With r2SCAN+rVV10, we obtain for CuHg2AlTe4 in I-4, #82 an ionisation energy of a hydrogen-like donor of 2.5 meV, an orbit radius of a donor electron in the hydrogenic model of 167.4 Å and a static dielectric constant for point-charge screening of 16.9.